With r2SCAN meta-GGA, we obtain for VS3 in P1 a volume of the unit cell of 1066 Å³ and a number of formula units Z of 12. Calculations on Pb2NiF6 in P4_2/ncm with r2SCAN+U+rVV10 yield a cell volume (Z = 4) of 487.1 Å³ and a volume per atom of 13.53 Å³. Calculations on Ga2AlAsSb2 in P3m1 with LAK yield a unit cell volume (6 atoms) of 171.0 Å³ and a volume per atom of 28.49 Å³. Calculations on NiCuAl2 in Cm with SevenNet-0 (machine-learned potential) yield a unit cell volume of 102.5 Å³ and a number of atoms in the cell of 8. Calculations on LiGa4AlTe8 in P-42m with r2SCAN+rVV10 yield a unit cell volume of 429.0 Å³ and a number of atoms in the cell of 14. With r2SCAN+D3(BJ), we obtain for Y4Bi2Se9 in P-1 a unit cell volume of 430.8 Å³, a number of formula units Z of 1 and a volume per atom of 28.72 Å³. With DFT (PBEsol), we obtain for Cd2Zn6SeSTe6 in Cm a cell volume of 881.4 Å³ and a number of formula units Z of 2. With DFT (PBEsol), we obtain for Hf6C5 in C2/m a unit cell volume (Z = 2) of 295.5 Å³. With GFN1-xTB (tight binding), we obtain for SnGe in F-43m a cell volume of 226.2 Å³ and a number of formula units Z of 4. With DFT (PBEsol), we obtain for Al4GaNPAs3 in Cm a volume of the unit cell of 388.2 Å³ and a number of atoms in the cell of 20. Calculations on Cs2CuF6 in I4/mmm with r2SCAN meta-GGA yield a unit-cell volume (Z = 2) of 355.7 Å³. Calculations on CdNi2O4 in Fd-3m with PET-OMat-S (machine-learned potential) yield a cell volume V (56 atoms) of 648.5 Å³ and a volume per atom of 11.58 Å³. Calculations on BeCdSi2P4 in I-4 with r2SCAN+D3(BJ) yield a unit cell volume of 297.9 Å³ and a number of formula units Z of 2. With r2SCAN meta-GGA, we obtain for Sr2FeAlO6 in P4/mmm a volume of the conventional unit cell (Z = 1) of 109.1 Å³ and a volume per atom of 10.91 Å³. With r2SCAN+D3(BJ), we obtain for Cd2Al2Se5 in P-3m1 a conventional cell volume (Z = 1) of 218.3 Å³. With SevenNet-l3i5+D3(BJ) (machine-learned potential), we obtain for CdZn2O3 in Imm2 a unit cell volume of 161.9 Å³ and a number of atoms in the cell of 12.